Computed values

When electrons in the conduction band of Tm$_{2}$CdGe$_{2}$ (P4/mbm, tetragonal) is calculated with r2SCAN + SOC (remark: The undoped crystal's own electrons and holes change the coefficient by 10 μV/K or more up to 10²¹ per cm³ at 300 K, up to 10²¹ at 600 K and up to 10²¹ at 900 K, and the second set's often at heavier doping and lower temperature too. Those values, of which some even have their sign reversed, hang on the overlap, and on giving electrons and holes the same relaxation time. r2SCAN can close a real gap. In the DFT code and without spin-orbit coupling, HSE06 gives these bands no gap), the Seebeck coefficient at 300 K and a carrier concentration of 1e+18 cm⁻³ is 0 uV/K, the Seebeck coefficient at 300 K and a carrier concentration of 1e+19 cm⁻³ is 0 uV/K, the Seebeck coefficient at 300 K and a carrier concentration of 1e+20 cm⁻³ is 0 uV/K and the Seebeck coefficient at 300 K and a carrier concentration of 1e+21 cm⁻³ is 2 uV/K. When Sc3MnB7 (Cmcm) is calculated with r2SCAN, the elastic constant C$_{11}$ is 422 GPa, the elastic constant C$_{12}$ is 85.2 GPa, the elastic constant C$_{13}$ is 75.1 GPa, the elastic constant C$_{22}$ is 380 GPa, the elastic constant C$_{23}$ is 84.1 GPa and the elastic constant C$_{33}$ is 475 GPa. When Y$_{2}$Ni$_{3}$Si$_{2}$ (C2/m, monoclinic) is calculated with r2SCAN, the V$_{zz}$(Y) is 7.48 ×10²¹ V/m², the η$_{Q}$(Y) is 0.35, the V$_{zz}$(Si) is 1.35 ×10²¹ V/m² and the η$_{Q}$(Si) is 0.21. We ran r2SCAN on the (111) surface of antifluorite Li$_{2}$O (remark: with the H2O split) and found that its H$_{2}$O adsorption energy at a metal or metalloid cation site is -1.11 eV and its adsorption energy difference (H$_{2}$O minus NH$_{3}$) at a metal or metalloid cation site is -0.85 eV. We ran r2SCAN+U and HSE06 on SrMnF$_{4}$ (I4$_{1}$/a, tetragonal) and found that its ν of the strongest IR band is 370 cm⁻¹, its IR intensity of the most intense mode is 476 km/mol, its IR intensity summed over all modes is 1338 km/mol and its highest polar longitudinal optical phonon frequency is 476 cm⁻¹. We ran r2SCAN and HSE06 on Sr2YCu2GaO7 (Ima2) and found that its ν of the strongest IR band is 609 cm⁻¹, its IR intensity of the most intense mode is 962 km/mol, its IR intensity summed over all modes is 8062 km/mol and its highest polar longitudinal optical phonon frequency is 713 cm⁻¹. We ran r2SCAN+rVV10 on the In$_{4}$Sn$_{3}$O$_{12}$(001) [P$\bar{1}$]/SrCaSi(001) [Pnma] interface and found that its work of interfacial separation is 2.21 J/m2 and its shortest interatomic distance across the interface is 2.19 Å. We ran r2SCAN+U on NiMoF$_{6}$ (R$\bar{3}$, rhombohedral) and found that its minimum molybdenum–fluorine bond distance d$_{min}$ is 1.97 Å and its minimum nickel–fluorine bond distance d$_{min}$ is 2.00 Å. When Mg$_{2}$VWO$_{6}$ (P1, triclinic) is calculated with r2SCAN+U+rVV10 (remark: without LO-TO splitting), the highest phonon wavenumber at q = 0 (without LO–TO splitting) is 768 cm⁻¹. When Sn$_{2}$Te$_{3}$ (P$\bar{3}$m1, trigonal) is calculated with Eliashberg theory (on r2SCAN's linear response, with PBEsol's spin-orbit correction), the Sommerfeld constant from r2SCAN with any spin-orbit coupling correction included is 9.64 mJ/(mol K²), the r2SCAN superconducting critical temperature from the anisotropic Eliashberg equations with any spin–orbit coupling (SOC) correction applied is 2.5 K, the λ$_{ep}$ is 0.75, the superconducting critical temperature T$_{c}$ from the isotropic Eliashberg equations is 2.4 K, the r2SCAN pairing gap variation over the Fermi surface, with spin-orbit correction if any is 45 % and the London magnetic penetration depth of the defect-free crystal (r2SCAN plus any SOC correction) is 74 nm. When CuGa$_{3}$As$_{2}$Te$_{2}$ (P$\bar{4}$m2, tetragonal) ((110) biaxial strain, ε = +0.5%) is calculated with evGW0@r2SCAN, the calculated direct band gap is 0.686 eV. When FeGeMoO6 (P42nm) is calculated with r2SCAN+U, the elastic constant C$_{11}$ is 321 GPa, the elastic constant C$_{12}$ is 199 GPa, the elastic constant C$_{13}$ is 175 GPa, the elastic constant C$_{33}$ is 436 GPa, the elastic constant C$_{44}$ is 128 GPa and the elastic constant C$_{66}$ is 219 GPa.